Computed values

At the G₀W₀@r²SCAN+U level, LiNi$_{3}$O$_{4}$ (C2/m, monoclinic) (start: r²SCAN+U) shows a splitting of the conduction edge between the spins by G0W0 from r2SCAN+U of 1.45 eV and a splitting of the valence edge between the spins by G0W0 from r2SCAN+U of 0.47 eV.